{"compound": "CsAs3F10", "space_group": "Pm, No. 6", "method": "r²SCAN", "unit-cell volume (14 atoms) [Å³]": 274.5}
{"compound": "Ba2NbSnO6", "space_group": "Fm-3m, No. 225", "method": "SevenNet-0 (machine-learned potential)", "unit cell volume [Å³]": 599.3, "number of formula units Z": 4}
{"compound": "InGaAl4Sb4As2", "space_group": "Cm, No. 8", "method": "HSE", "unit cell volume [Å³]": 671.0, "number of atoms in the cell": 24}
{"compound": "L12 TiPt3", "method": "GGA-PBE", "unit cell volume [Å³]": 61.33, "number of atoms in the cell": 4}
{"compound": "Ba4Ge", "space_group": "I4/m, No. 87", "method": "PET-OMAD-S (machine-learned potential)", "unit cell volume (10 atoms) [Å³]": 475.6}
{"compound": "C2H6Cl5SeTa", "space_group": "Cmc21, No. 36", "method": "PET-MAD-S 1.6+D3(BJ) (machine-learned potential)", "cell volume V (Z = 4) [Å³]": 1041, "volume per atom [Å³]": 17.36}
{"compound": "CClSb", "space_group": "I4mm", "method": "MACE-MPA-0+D3(BJ) (machine-learned potential)", "cell volume [Å³]": 230.0, "number of formula units Z": 2, "volume per atom [Å³]": 38.34}
{"compound": "Na2AuP", "space_group": "Cmcm", "method": "HSE", "unit cell volume (16 atoms) [Å³]": 347.0}
{"compound": "MnAg4ZnAl2", "space_group": "P4/mmm, No. 123", "method": "PET-OMat-S (machine-learned potential)", "unit cell volume (Z = 1) [Å³]": 130.5}
{"compound": "KNa2IrCl6", "space_group": "R3, No. 146", "method": "r²SCAN+rVV10", "unit cell volume (hexagonal axes) [Å³]": 745.8, "number of formula units Z": 3}
{"compound": "Hg2SeS", "space_group": "P-4m2, No. 115", "method": "rSCAN", "volume of the conventional unit cell [Å³]": 111.5, "number of formula units Z": 1}
{"compound": "Fe", "space_group": "Fm-3m, No. 225", "method": "GGA-PBE", "cell volume V (4 atoms) [Å³]": 42.12, "volume per atom [Å³]": 10.53}
{"compound": "BaPd", "space_group": "P63/mmc, No. 194", "method": "GGA-PBE", "unit cell volume [Å³]": 127.2, "number of formula units Z": 2}
{"compound": "ordered Sn0.5Si0.5S2", "space_group": "I-4, No. 82", "method": "HSE", "conventional cell volume (12 atoms) [Å³]": 309.8, "volume per atom [Å³]": 25.82}
{"compound": "K2TeI2Br2", "space_group": "P42/mnm, No. 136", "method": "HSE", "volume of the conventional unit cell (14 atoms) [Å³]": 591.0}
{"compound": "SrLaFe2O6", "space_group": "Fm-3m", "method": "r²SCAN+rVV10", "volume of the unit cell [Å³]": 454.7, "number of formula units Z": 4}